First-principles data

compound; symmetry; functional; result
Cs3Na2CeBr9; P-3m1, trigonal; r2SCAN+rVV10; "Na–Br nearest-neighbor distance 2.74 Å; Ce–Br nearest-neighbor distance 2.77 Å; Cs–Br nearest-neighbor distance 3.63 Å"
CsCdIBr2; P2_1/m, monoclinic; r2SCAN+rVV10; "Cd–Br nearest-neighbor distance 2.56 Å; Cd–I nearest-neighbor distance 2.73 Å; Cs–Br nearest-neighbor distance 3.61 Å"